Computed values

Calculations on a (112̄0)-oriented surface of YNi₂CuGa₄ (space group #166) (6.1 Å slab) with DFT (LDA) yield an average DOS within approximately ±0.2 eV of the Fermi level of 0.447 states/eV per atom.